the hexagonal LaBr3 (10-11)/cubic Si (110) interface, fit 3 was studied in r2SCAN+rVV10 with HSE06 band edges, where its band offset VBM(film) − VBM(substrate) equals -2.33 eV and its band offset CBM(film) − CBM(substrate) equals 0.962 eV.
Within r2SCAN+rVV10, C3H7ClN6 (space group C2/m, No. 12) is found to have a hole effective mass along the b axis of 4.3 m₀, a hole mass m_h at 3 degrees from [10−1] of 4.6 m₀ and a m_h at 22° to the (001) plane normal of 17 m₀.
Within HSE06, a hydrogen–hydrogen defect pair (H_i–H_i) in hafnon (HfSiO4) is found to have an E_b ((H_i-H_i)^{2+} formed from H_i^{+} + H_i^{+}, positive means attraction) of -0.25 eV, an E_b ((H_i-H_i)^{0} formed from H_i^{-} + H_i^{+}, positive means attraction) of 1.54 eV and an E_b ((H_i-H_i)^{2-} formed from H_i^{-} + H_i^{-}, positive means attraction) of 0.03 eV.
Within r2SCAN+rVV10, In2VAsSe6 (space group P21/m) is found to have a ΔH_f of -0.60 eV atom⁻¹.
Within r2SCAN+rVV10, Cs2GdScSe4 (space group P-3m1, No. 164) is found to have a m_e* in the ab plane of 0.64 m₀ and an effective electron mass in the c direction of 0.89 m₀.
bcc Fe (space group Im-3m, No. 229) was studied in r²SCAN, where its average linear thermal expansion coefficient at 300 K equals 11.9 ppm/°C, its average linear thermal expansion coefficient between 300 and 1000 K equals 12.8 ppm/°C, its α_L (full QHA, 300 K) equals 12.6 ppm/°C, its electronic component α_e of the coefficient of thermal expansion equals 0.2 ppm/°C, its Gruneisen constant at 300 K equals 1.88 and its thermal pressure coefficient at 300 K equals 6.1 MPa/K. As measured, it has a linear thermal expansion coefficient of 12.3 10⁻⁶/K (298 K) and a Grüneisen parameter of 1.6 (bcc).
Within r²SCAN, Ir3In2S2 (space group R-3m) is found to have a V_zz(S) of -2.93 ×10²¹ V/m², a S quadrupolar asymmetry parameter η_Q of 0.00, a S quadrupolar coupling magnitude of 4.92 MHz and a position of the highest-frequency peak in the sulfur NQR spectrum of 2.46 MHz.
VWPt2 (space group Cmmm) was studied in rMS-RPBEl, where its mean atomic volume equals 14.5 Å^3/atom.